{"formula": "ScAs", "sg": "P63/mmc", "case": "no spin", "xc": "r2SCAN", "formation energy per atom [eV atom⁻¹]": -1.51, "experimental value": "ScAs (NaCl type, Fm-3m): formation enthalpy -272.7 kJ/mol (298 K)"}
{"formula": "NiRh4CuAl2", "sg": "P4/mmm", "xc": "r2SCAN", "nearest-neighbour Ni–Rh distance [Å]": 2.55, "nearest-neighbour Rh–Al distance [Å]": 2.55, "nearest-neighbour Rh–Cu distance [Å]": 2.57}